DFT results

With Meep, on r2SCAN with the gap of HSE06, we obtain for Pb2HfTiO6 (R3, No. 146) a flat-lens zone efficiency η under 532 nm illumination of 40 %.